| Formula | Space group | Theory | Interband ε2 (3 eV) | Interband ε2 (5 eV) |
|---|---|---|---|---|
| AlNi4Sc2Si3 | P-4m2, No. 115 | r2SCAN meta-GGA | 11 | 8.2 |